Simulation summary

Crystal	Space group	Case	Method	Static dielectric constant ε_s (AMSET input)	Polar phonon effective energy ħω_eff [meV]
ordered Sn0.5Ge0.5Se	R3m, No. 160	temperature: 900, bands: hse06, carriers: electrons, doping: 19	phonons at Γ and the response to a field (r²SCAN)	21.3	25
Ag2InGaTe3Se	P1, No. 1	temperature: 900, bands: hse06, carriers: holes, doping: 19	phonons at Γ and the response to a field (r²SCAN)	12.1	21
barium silver phosphide Ba2AgP	Fm-3m, No. 225	temperature: 600, bands: hse06, carriers: holes, doping: 19	phonons at Γ and the response to a field (r²SCAN+rVV10)	43.6	25
NbTe4Br	C2/c, No. 15	-	phonons at Γ and the response to a field (r²SCAN+rVV10)	25.9	16
cadmium arsenide CdAs	Pbca, No. 61	temperature: 900, bands: hse06, carriers: electrons, doping: 19	phonons at Γ and the response to a field (r²SCAN+rVV10)	27.5	13
ordered Ge1.5Si0.5Te3	R3, No. 146	temperature: 600, bands: hse06, carriers: electrons, doping: 19	phonons at Γ and the response to a field (r²SCAN+rVV10)	11.1	23
AlSiCN	Pmn2_1, No. 31	temperature: 600, bands: hse06, carriers: holes, doping: 19	phonons at Γ and the response to a field (r²SCAN)	9.5	114
lithium strontium bismuth telluride Li6SrBi2Te	R3m, No. 160	temperature: 600, bands: hse06, carriers: electrons, doping: 19	phonons at Γ and the response to a field (r²SCAN+rVV10)	17.9	25